Simulation summary

We ran r²SCAN+rVV10 on monoclinic ZnAl2Te2Se2 [C2, no. 5] and found that its calculated E_g (direct) is 1.94 eV and its calculated E_gap with SO coupling is 1.81 eV.
When tetragonal Au2AgIn2Sn [P-4m2, no. 115] (-2.25% biaxial strain in the (001) plane) is calculated with r²SCAN+SOC, the electronic density of states near the Fermi level (within about 0.2 eV) is 0.343 states/eV per atom and the avg. in-plane stress (+ = tension) is -1.000 GPa.
We ran r²SCAN+rVV10 on P-3m1 MgAl2C2(10-11) on Fm-3m NaI(110) and found that its ideal work of separation is 0.41 J/m2, its shortest distance across the interface is 2.75 Å and its interfacial dipole energy is 0.02 eV.
When hexagonal Sc3RhPtGa3Ge [P-6, no. 174] is calculated with r2SCAN, the real part of the relative permittivity at 633 nm is 4.4 and the imaginary part of the dielectric constant at a wavelength of 633 nm is 22.
We ran r²SCAN+rVV10 on monoclinic C12H14BrNO2 [P2_1, no. 4] and found that its formation energy is -0.13 eV/atom.
When rhombohedral Fr2TiTe3O12 [R-3m, no. 166] is calculated with r2SCAN, the convex hull distance ΔE_hull is 0.0 meV atom⁻¹, the mass per unit volume is 6.66 g cm⁻³ and the heat of formation with spin-orbit effects included is -1.682 eV/atom.
We ran r²SCAN+rVV10 on trigonal RbCdInBr6 [P312, no. 149] and found that its convex hull distance ΔE_hull is 29 meV atom⁻¹, its E_coh is 2.75 eV/atom and its mass per unit volume is 4.13 g cm⁻³.
We ran r2SCAN on orthorhombic Ca2MoO4 [Pbca, no. 61] and found that its net spin moment is 0.00 μB/atom.